Computed values

MgAl3 intermetallic (Fmmm) by PET-OMat-S (machine-learned potential) → cell volume 284.5 Å³, number of formula units Z 4
cesium rubidium vanadium oxide (Cs3RbV2O7) (C2/m) by r2SCAN → cell volume 547.6 Å³, number of atoms in the cell 26
Zr6FeGa2 intermetallic (P-62m) by r2SCAN → cell volume 177.9 Å³, number of atoms in the cell 9
Rh4Ge3P (Pm) by r2SCAN → cell volume 118.3 Å³, number of formula units Z 1, volume per atom 14.79 Å³
potassium iridium bromide (K2IrBr6) (C2/m) by PBEsol → cell volume 525.0 Å³, number of atoms in the cell 18, volume per atom 29.17 Å³
Mn2SiSe4 (I-42m) by PET-OMat-S (machine-learned potential) (remark: doubtful: it relaxed to a cell whose proportions differ from the given one's by over 8%) → cell volume 375.1 Å³, number of formula units Z 2
PtPb (P63/mmc) by MACE-MPA-0 (machine-learned potential) → cell volume 92.15 Å³, number of formula units Z 2, volume per atom 23.04 Å³
Sc3InN4 (Pmmm) by PBEsol → cell volume 91.98 Å³, number of formula units Z 1, volume per atom 11.50 Å³
VOCl (Pmmn) by r2SCAN+U+rVV10 → cell volume (Z = 2) 98.34 Å³
Li2Sn2S3 (C2/m) by r2SCAN+rVV10 → cell volume (Z = 4) 660.8 Å³
LaNi2Ga3 intermetallic (Cmcm) by r2SCAN → cell volume 399.4 Å³, number of formula units Z 4
L12 Pt3In (Pm-3m) by PET-MAD-S 1.6 (machine-learned potential) → cell volume 64.75 Å³, number of formula units Z 1, volume per atom 16.19 Å³
copper gallium tin selenide (CuGaSnSe4) (I-4) by r2SCAN → cell volume 352.1 Å³, number of atoms in the cell 14
strontium hafnium niobium oxide (Sr3HfNb2O9) (C2/c) by r2SCAN → cell volume (Z = 4) 799.2 Å³
Ba2LaCu2TaO8 (P4/mmm) by r2SCAN → cell volume 190.4 Å³, number of formula units Z 1
Ti3Mg (Pm-3m) by BLYP → cell volume 73.55 Å³, number of formula units Z 1